DFT results

| compound | space group | system | method | remark | result |
|---|---|---|---|---|---|
| β-TaNO | P2$_1$/c | ε$_{biax}$ = +0.8% in the (010) plane | r2SCAN | - | lowest Γ-point phonon frequency excluding acoustic modes (imaginary reported as negative) 128.4 1/cm; orientationally averaged electronic relative permittivity ε$_r$,∞ 7.878; long-wavelength refractive index n$_∞$ averaged over polarisation directions 2.807 |
| lead cadmium tin sulfide (Pb$_2$CdSnS$_4$) | R$\bar{3}$m | - | PBEsol | - | lowest Γ-point phonon frequency excluding acoustic modes (imaginary reported as negative) 41.91 1/cm |
| ZrTeH$_2$ | R3m | - | PBEsol | - | lowest Γ-point phonon frequency excluding acoustic modes (imaginary reported as negative) 159.9 1/cm |
| K$_3$HF$_2$ | Immm | - | r2SCAN | - | lowest Γ-point phonon frequency excluding acoustic modes (imaginary reported as negative) 104.9 1/cm; orientationally averaged electronic relative permittivity ε$_r$,∞ 2.140; long-wavelength refractive index n$_∞$ averaged over polarisation directions 1.463 |
| NaAlI4 | I-4 | - | PET-OMat-S (machine-learned potential) | - | lowest Γ-point phonon frequency excluding acoustic modes (imaginary reported as negative) 22.74 1/cm |
| ordered Mg$_{0.5}$Cd$_{0.5}$S$_{0.5}$Te$_{0.5}$ | P3m1 | [0001] axis strained uniaxially by +1% | r2SCAN | - | lowest Γ-point phonon frequency excluding acoustic modes (imaginary reported as negative) 42.26 1/cm |
| scandium nitride (Sc$_4$N$_3$) | Pm$\bar{3}$m | - | PBEsol | - | lowest Γ-point phonon frequency excluding acoustic modes (imaginary reported as negative) 239.7 1/cm; electron-phonon coupling strength λ 0.247; electron mean free path at 300 K 5.871 nm |
| Si$_3$Se$_4$ | Pbam | [010] axis strained uniaxially by -1.6% | PBEsol | - | lowest Γ-point phonon frequency excluding acoustic modes (imaginary reported as negative) 47.85 1/cm |
| BaAgGa$_3$ intermetallic | I4mm | ε$_{biax}$ = +2.4% in the (001) plane | MACE-MPA-0 (machine-learned potential) | - | lowest Γ-point phonon frequency excluding acoustic modes (imaginary reported as negative) 56.28 1/cm |
| PdAg8 | I4/mmm | - | PBEsol | - | lowest Γ-point phonon frequency excluding acoustic modes (imaginary reported as negative) 100.4 1/cm |
| CV$_2$ | P$\bar{3}$m1 | [0001] axis strained uniaxially by +3% | PET-OMat-S (machine-learned potential) | - | lowest Γ-point phonon frequency excluding acoustic modes (imaginary reported as negative) 222.6 1/cm |
| magnesium tungsten chloride (MgWCl$_6$) | R$\bar{3}$ | - | r2SCAN | - | lowest Γ-point phonon frequency excluding acoustic modes (imaginary reported as negative) 105.9 1/cm |
| gallium aluminum phosphide (Ga$_2$AlP$_3$) | I$\bar{4}$m2 | ε$_{biax}$ = -0.75% in the (001) plane | r2SCAN | - | lowest Γ-point phonon frequency excluding acoustic modes (imaginary reported as negative) 103.4 1/cm; average lattice thermal conductivity at 300 K 52.02 W/m·K; lattice contribution to the thermal conductivity normal to the c axis at 300 K 54.87 W/m·K; isotropic average of the lattice thermal conductivity tensor at 300 K in the absence of isotopic disorder 53.76 W/m·K |
| half-Heusler HfIrBi | F-43m | - | PET-OMat-S (machine-learned potential) | - | lowest Γ-point phonon frequency excluding acoustic modes (imaginary reported as negative) 134.1 1/cm |
| calcium manganese chromium selenide (CaMnCr$_4$Se$_8$) | F$\bar{4}$3m | under uniaxial strain of +1% in the [111] direction, other dimensions fixed | HSE06 | - | lowest Γ-point phonon frequency excluding acoustic modes (imaginary reported as negative) 83.53 1/cm |
| ZrIr$_2$Zn intermetallic | P4/mmm | ε$_{biax}$ = -1.5% in the (110) plane | PBEsol | - | lowest Γ-point phonon frequency excluding acoustic modes (imaginary reported as negative) 129.7 1/cm |
| ZrIrCu intermetallic | Cmcm | under 5 GPa | HSE06 | - | lowest Γ-point phonon frequency excluding acoustic modes (imaginary reported as negative) 90.98 1/cm |
| gold indium telluride (AuInTe$_4$) | C2/m | ε$_{biax}$ = +1.5% in the (001) plane | r2SCAN | - | lowest Γ-point phonon frequency excluding acoustic modes (imaginary reported as negative) -32.10 1/cm |
| magnesium lutetium oxide (MgLu$_3$O) | Pm$\bar{3}$m | ε$_{biax}$ = +2% in the (111) plane | r2SCAN | - | lowest Γ-point phonon frequency excluding acoustic modes (imaginary reported as negative) 98.05 1/cm |
| ordered WIn$_{0.5}$Ga$_{0.5}$O$_4$ | Imm2 | - | r2SCAN | - | lowest Γ-point phonon frequency excluding acoustic modes (imaginary reported as negative) 88.85 1/cm |
| ordered BeZnS$_{0.5}$Te$_{1.5}$ | Pmm2 | - | BLYP+D4 | - | lowest Γ-point phonon frequency excluding acoustic modes (imaginary reported as negative) 47.49 1/cm; orientationally averaged electronic relative permittivity ε$_r$,∞ 7.474; long-wavelength refractive index n$_∞$ averaged over polarisation directions 2.734 |
| MoNa$_2$O$_2$S$_2$ | C2/c | - | PBEsol | doubtful: it relaxed to a cell whose proportions differ from the given one's by over 8% | lowest Γ-point phonon frequency excluding acoustic modes (imaginary reported as negative) 18.58 1/cm; orientationally averaged electronic relative permittivity ε$_r$,∞ 4.114; long-wavelength refractive index n$_∞$ averaged over polarisation directions 2.028 |
| ordered InSe$_{0.75}$S$_{0.25}$ | R3m | under 2 GPa | LDA | - | lowest Γ-point phonon frequency excluding acoustic modes (imaginary reported as negative) 27.73 1/cm |
| Pb$_3$MgSe$_3$Te | R3m | - | LDA | - | lowest Γ-point phonon frequency excluding acoustic modes (imaginary reported as negative) 32.24 1/cm |